Simulation summary

Formula	Space group	Case	Functional	Remark	Result
In<sub>7</sub>Tl<sub>6</sub>NaS<sub>14</sub>	R-3	temperature: 600, bands: hse06, carriers: electrons, doping: 19	derived from AMSET without the carriers' screening of phonons (r2SCAN's bands fitted to HSE06's, with spin-orbit coupling), and from the phonons' Boltzmann equation (r2SCAN)	-	peak n-type ZT at 600 K with the lattice thermal conductivity scaled from 300 K 0.84
GaBP<sub>2</sub>	I-42d	-	r2SCAN+rVV10	-	density 3.85 g/cc; formation energy ΔE<sub>cp</sub> relative to the most competing phases 127 meV/atom; energy of cohesion 4.48 eV atom⁻¹
CdPo	F-43m	-	HSE06+SOC	-	thermoelectric power of the undoped crystal at room temperature with density-of-states scattering -91 μV/K; thermoelectric power of the undoped crystal at 600 K with density-of-states scattering -82 μV/K; thermoelectric power of the undoped crystal at 900 K with density-of-states scattering -75 μV/K
ZnMgY	Pnma	-	r²SCAN	-	compression modulus 58 GPa
(100) spinel Rh<sub>2</sub>MgO<sub>4</sub> surface	-	outermost layer half a layer of Mg, subsurface 2 O	r²SCAN	-	filled surface-state level above E<sub>v</sub> 0.10 eV; onset of empty surface states below the bulk CB edge 0.68 eV; isotropic surface stress f (tensile positive) 2.2 N/m
FeCaSi<sub>4</sub>O<sub>10</sub>	P4/ncc	-	HSE06	-	maximum absolute local magnetic moment on Fe (atomic-sphere integration) 3.46 μB
ScPSe<sub>2</sub>S<sub>2</sub>	P-1	absolute temperature 300 K	r2SCAN+rVV10	-	median phonon mean free path for heat conduction 30 nm; κ-weighted median phonon speed 2.0 km/s; median phonon lifetime (heat-carrying modes) 12 ps
C<sub>18</sub>H<sub>32</sub>MnN<sub>2</sub>O<sub>8</sub>P<sub>2</sub>	P-1	-	r2SCAN+rVV10	-	principal EFG component V<sub>zz</sub> at the N site -8.04 ×10²¹ V/m²; N quadrupolar asymmetry parameter η<sub>Q</sub> 0.27; unsigned quadrupole coupling constant (QCC) of N 3.97 MHz; highest nuclear quadrupole resonance frequency of nitrogen 3.24 MHz; principal EFG component V<sub>zz</sub> at the Mn site 2.71 ×10²¹ V/m²; Mn quadrupolar asymmetry parameter η<sub>Q</sub> 0.45
(010) ZrAuInTe<sub>3</sub> surface	Cmcm	7.5 Å thick	PET-OMat-S (machine-learned potential)	-	surface formation energy 0.0 J/m^2
quartz-type GeO<sub>2</sub>(0001) covered by Sr(111)	-	-	r2SCAN+rVV10 with HSE06 band edges	-	E<sub>c</sub> − E<sub>F</sub> at the interface 0.16 eV
(001) Sn<sub>2</sub>HfS<sub>4</sub> surface	Pnma	-	r2SCAN+rVV10	-	surface formation energy 0.2 J/m^2
Al<sub>3</sub>PdLa<sub>2</sub>	R-3m	-	r²SCAN	-	bandwidth of hyperbolic dispersion 0.00 eV; mean interband ε″ (800–2500 nm) 41
Sr2BiV3O11	P-1	Si on V's site, site 2i at 0.37 0.58 0.24	r2SCAN with HSE06 band edges	further charges may be stable	number of unpaired electrons in the 0 charge state 1; number of unpaired electrons in the -1 charge state 0.00
Fr2LiScF6	Fm-3m	-	HSE06	-	calculated E<sub>g</sub>^dir 8.81 eV; bandgap calculated with spin–orbit coupling (SOC) 8.07 eV; calculated smallest same-k valence-to-conduction gap with SOC 8.07 eV
InYI<sub>6</sub>	C2	-	r2SCAN+rVV10	-	distance to the convex hull 14 meV/atom; energy of cohesion 3.07 eV atom⁻¹; density 4.89 g/cc; SOC-corrected formation energy -1.091 eV atom⁻¹
alpha-PtO2	P-3m1	-	r2SCAN and r2SCAN+rVV10	-	high-frequency dielectric constant 7.96; ionic dielectric constant ε<sub>ion</sub> 2.35; refraction index 2.82; Δn 1.227; normal-incidence reflectivity from ε<sub>∞</sub> 0.227; electronic polarizability volume 5.67 Å³ per formula unit